triclinic C11H15N3O5 (P-1) was studied in r2SCAN+rVV10, where its hole eff. mass (23° from bc-plane normal) equals 26 m0.
rhombohedral KScTeSe (R3m) was studied in r2SCAN+rVV10, where its m_h (∥ ab) equals 0.35 m0 and its hole effective mass along [001] equals 3.5 m0.
monoclinic Tl2NiSnO6 (C2) was studied in r2SCAN+U, where its hole mass along the b-axis equals 1.7 m0, its effective mass of holes at 2° to the c-axis equals 3.4 m0 and its hole eff. mass (2° from bc-plane normal) equals 40 m0.
Within r²SCAN, SrCa2MoN4 (Pbca) is found to have a hole mass along the b-axis of 5.3 m0, a hole effective mass along [001] of 6.0 m0 and a m_h* along a of 7.9 m0.